According to r2SCAN+rVV10, SnSbF5 (Pbcm) has a bulk modulus B of 27 GPa.
According to r²SCAN, sodium aurate (C2/m) has a formation energy of -0.90 eV atom⁻¹.
According to r2SCAN+U+rVV10, CoBr2·2H2O (C2/m) has a vibrational Helmholtz free energy at 50 K of 155 meV/atom, a vibrational Helmholtz free energy at 100 K of 152 meV/atom, a vibrational Helmholtz free energy at 200 K of 139 meV/atom, a vibrational Helmholtz free energy at 298 K of 119 meV/atom, a vibrational Helmholtz free energy at 600 K of 25 meV/atom and a vibrational Helmholtz free energy at 1000 K of -146 meV/atom.
At the r2SCAN with HSE06 band edges level, a Mg dopant on a Ga site in monoclinic AlGaO3 (growth conditions most conducive to defect formation) (remark: further charges may be stable) shows a formation energy in the 0 charge state with the Fermi level at the valence band maximum of 2.10 eV and a formation energy in the -1 charge state with the Fermi level at the valence band maximum of 3.66 eV.
According to r2SCAN+rVV10, LiZnPSe4 (I-4) has a hole effective mass mh* in the (001) plane of 0.82 m₀ and a mh* along c of 1.1 m₀.
At the r²SCAN level, orthorhombic Ba2SiO4 (Pnma) shows a Si–O nearest-neighbor distance of 1.63 Å and a Ba–O nearest-neighbor distance of 2.64 Å.
According to r²SCAN, Hf5Sc5Ge6 (Amm2) has a number of electrons in occupied 3d states per Sc atom of 1.9, a normalized first moment of the occupied Sc 3d projected density of states about EF of -1.98 eV, a number of electrons in occupied 5d states per Hf atom of 3.0, a normalized first moment of the occupied Hf 5d projected density of states about EF of -2.07 eV, a number of electrons in occupied 4s states per Ge atom of 1.3 and a normalized first moment of the occupied Ge 4s projected density of states about EF of -9.12 eV.
According to r²SCAN, Zr2GaP (Cmcm) has a R(450 nm) of 46 %, a R(550 nm) of 46 %, a R(633 nm) of 45 % and a R(650 nm) of 45 %.
According to r²SCAN, CoLu2B6 (Pbam) has an elastic constant C44 of 153 GPa, an elastic constant C55 of 153 GPa and an elastic constant C66 of 216 GPa.
At the r²SCAN level, FeCoS3 (Cmc2_1) shows a density of electronic states at εF of 0.25 per eV per atom.
At the BEEF-vdW level, AuAgRb2Cl5F (Fmm2) (using the Cs2AgAuCl5F cell parameters) shows a calculated lowest direct bandgap of 1.202 eV.
According to r2SCAN+rVV10, Cs3NaAg2Bi2 (Pm) has a conduction-band effective mass of 0.30 m₀.